DFT results

r²SCAN gives C3 Ga1 N1 Si3 (space group Pm) (remark: signs depend on the cell's orientation) a piezoelectric strain coefficient (d31) of -0.1 pC/N, a piezoelectric strain coefficient (d32) of 0.2 pC/N, a piezoelectric strain coefficient (d33) of -0.5 pC/N and a piezoelectric strain coefficient (d35) of -0.7 pC/N.
HSE predicts that KVH2Cl8 (space group P-1) has a calculated least direct gap of 1.93 eV and a calculated band gap with spin-orbit coupling of 1.93 eV.